Calculated properties

orthorhombic nickel bismuthide (NiBi) (space group Cmcm, orthorhombic), (110)-oriented surface, terminated by Bi over Ni
functional: r²SCAN
azimuthally averaged tensile surface stress: -1.2 N/m

Ba2TiS4 (space group P21/c)
functional: HSE06
calculated min. direct gap: 3.21 eV
calculated E_g^SOC: 3.20 eV

C8H6Br4 (space group P21/c)
functional: HSE06
calculated bandgap energy: 4.10 eV

monoclinic Ga2Mg7Pd2 (010) surface (space group C2/m, monoclinic)
functional: r²SCAN
γ_surf: 0.73 J m-2

Rb2MoI5Br (space group Fmm2)
functional: r2SCAN+U+rVV10
volume per atom: 38.6 A^3/atom

tetragonal HgIn3K (space group I4mm, tetragonal)
functional: r²SCAN
ratio of absorption cross-section to particle volume for a small sphere suspended in water at wavelengths of 400 to 700 nm: 18 μm²/μm³
ratio of absorption cross-section to particle volume for a small sphere suspended in water at wavelengths of 700 to 1350 nm: 6.4 μm²/μm³

tetragonal Ag4Ba5Zn (space group P4/mmm, tetragonal)
functional: r²SCAN
bare Drude plasma energy: 3.90 eV
minimum Drude plasma frequency over polarization directions: 3.80 eV
lowest plasmon energy: 6.72 eV
solar-weighted absorptance of an optically thick sample: 47 %
daylight transmission at 10 nm thickness: 45 %
width of the hyperbolic region: 0.00 eV

tetragonal AuCaCoSi2 (space group I-4m2, tetragonal)
functional: PBEsol+DMFT
maximum long-time d-shell magnetic moment in the paramagnetic phase: 0.601 μ_B
largest instantaneous d-shell magnetic moment: 1.456 μ_B
effective mass enhancement: 1.860

tetragonal Al2Se5 (space group I4/m, tetragonal), +1% biaxial strain parallel to (001)
functional: r²SCAN
a-axis lattice constant: 7.503 Å
length of lattice vector c: 6.384 Å
D_calc: 4.147 g/cm³
nearest-neighbor distance averaged over all atoms: 2.454 Å
minimum distance from Al to its nearest neighbors: 2.416 Å
longest Al bond length in the first coordination shell: 2.416 Å

tetragonal CrFeMgO4 (space group P4122, tetragonal)
functional: r2SCAN+U
net magnetic moment μ: 0.29 μB/atom

AgAlSiSe4 (space group I-4), electrons
functional: r2SCAN + spin-orbit coupling
S (300 K, doping 1e+18 cm⁻³): -335 μV K⁻¹
S (300 K, doping 1e+19 cm⁻³): -158 μV K⁻¹
S (300 K, doping 1e+20 cm⁻³): -78 μV K⁻¹
S (300 K, doping 1e+21 cm⁻³): -44 μV K⁻¹

orthorhombic Mg5SbSc6 (space group Cmmm, orthorhombic)
functional: r²SCAN
C11: 117 GPa
C12: -2.6 GPa
C13: 50.5 GPa
C22: 114 GPa
C23: 50.8 GPa
C33: 73.2 GPa

Ge on (001)-oriented Si0.25Ge0.75 with Mg occupying Ge or Si lattice sites at the interface, 1.59·10¹⁴ at./cm²
functional: r²SCAN
remark: the alloy is an ordered stand-in
segregation energy from bulk Si0.25Ge0.75: -0.21 eV
E(impurity at interface) − E(impurity in bulk Ge): 0.02 eV
energy of transfer from bulk Si0.25Ge0.75 to bulk germanium: -0.23 eV

I-42d ZnGeAs2(100) on F-43m AlAs(100), fit 2
functional: r2SCAN+rVV10 with HSE06 band edges
remark: not checked against measurements
VBO (ZnGeAs2 − AlAs): 0.70 eV
CBO (ZnGeAs2 − AlAs): -0.25 eV

trigonal N2SZr2 (01-11) surface (space group P-3m1, trigonal), terminated by N over Zr, from the bulk band edges
functional: HSE06
E_vac − E_VBM: 5.46 eV

monoclinic Na2Rb2Te4Th (space group C2/m, monoclinic)
functional: r2SCAN+rVV10
distance to the convex hull: 38 meV/atom
E_coh: 3.56 eV atom⁻¹
D_calc: 4.77 g/cm³
DFT+SOC formation energy: -1.300 eV atom⁻¹

rhombohedral Cu4S16Zr7 (space group R3m, rhombohedral), Va_Zr defect, 3a position (0, 0, 0.81), optimal growth conditions for forming this defect
functional: r2SCAN with HSE06 band edges
remark: further charges may be stable
defect formation energy of the +2 charge state for E_F at the valence band edge: 2.33 eV
defect formation energy of the 0 charge state for E_F at the valence band edge: 2.80 eV
defect formation energy of the -2 charge state for E_F at the valence band edge: 4.00 eV
defect formation energy of the -4 charge state for E_F at the valence band edge: 5.75 eV

P63/mmc C(0001) on Cccm SrGa2Te4(110), fit 2
functional: r2SCAN+rVV10
shortest film–substrate distance: 3.52 Å
interface dipole (ID): -0.329 eV

Rb4PmAc3O8 (space group R-3m)
functional: r²SCAN
hole eff. mass (ab plane): 1.2 m_e
effective hole mass along the crystallographic c axis: 2.9 m_e

cubic AlIr2Sc (space group Fm-3m, cubic)
functional: HSE06
calculated bandgap energy: 0.00 eV

Nb2AlC deposited on GaN(0001)
functional: r²SCAN
energy per unit interface area: -0.66 J m-2

tetragonal Ba5Mg4Zn4 (space group I4/m, tetragonal)
functional: r²SCAN
remark: metallic, and in good metals electrons carry most of the heat
bulk-to-shear modulus ratio: 1.82
longitudinal speed of sound: 3.13 km s⁻¹
shear wave velocity: 1.76 km s⁻¹
average sound velocity: 1.96 km s⁻¹
Debye temperature θ_D: 183 K
κ_min: 0.36 W/m-K

orthorhombic O8SnTaV2 (space group Cmmm, orthorhombic)
functional: r2SCAN+U
electric field gradient V_zz at Sn: -9.40 ×10²¹ V/m²
EFG asymmetry parameter η at the Sn site: 0.78
electric field gradient V_zz at Ta: 18.5 ×10²¹ V/m²
EFG asymmetry parameter η at the Ta site: 0.51
size of the Ta NMR quadrupolar coupling C_Q: 1414 MHz
highest NQR transition frequency for Ta: 295 MHz

(Sr0.65Ca0.35)2CuO3 (space group Immm, orthorhombic), chemically disordered alloy
functional: r²SCAN
mixing enthalpy: 13.8 meV/atom
symmetric Margules parameter W: 0.182 eV per shared site
total spin moment per atom: 0.00 μB/atom
D_calc: 5.10 g/cm³
unit-cell volume increase over the Vegard value: 0.3 %